DFT results

| Crystal | Space group | Method | Remark | Result |
|---|---|---|---|---|
| IrO₆ScSr₂ | #12 | DFT-r2SCAN | - | cell volume V (20 atoms) 254.2 Å³ |
| wurtzite CGe | #186 | PET-MAD-S 1.6 (machine-learned potential) | - | unit cell volume 47.70 Å³; number of formula units Z 2 |
| PSc₂ | #166 | DFT-r2SCAN | - | conventional cell volume (hexagonal axes, 9 atoms) 196.8 Å³ |
| ordered Hf₀.₂₅Ti₀.₇₅N | #12 | GFN1-xTB (tight binding) | - | cell volume 150.8 Å³; number of atoms in the cell 16 |
| ordered Na₀.₆Li₁.₄S | #107 | r2SCAN+rVV10 | - | unit cell volume (30 atoms) 490.5 Å³ |
| GeOs₂Ti | #225 | rSCAN | - | cell volume (Z = 4) 225.4 Å³; volume per atom 14.09 Å³ |
| BaAl2TiO6 | P4/mmm | rigid-ion Morse (force field) | - | volume of the conventional unit cell 107.4 Å³; number of formula units Z 1; volume per atom 10.74 Å³ |
| HfMnO₆Sr₂ | #123 | SevenNet-l3i5 (machine-learned potential) | not the ground state | unit-cell volume 131.3 Å³; number of atoms in the cell 10 |